Simulation summary

orthorhombic La₂MnN₃ (Immm, no. 71) | r2SCAN shifted to the HSE06 gap | calculated absorption onset relative to the band gap: 0.22 eV | α_dir(589 nm): 14 per μm | ideal solar cell efficiency η (thickness L = 0.5 μm, direct absorption): 21.3 %
rhombohedral MgAcGeBr (R3̄m, no. 166) | HSE06+D3(BJ) (remark: without LO-TO splitting) | ω_max(Γ): 290 cm^-1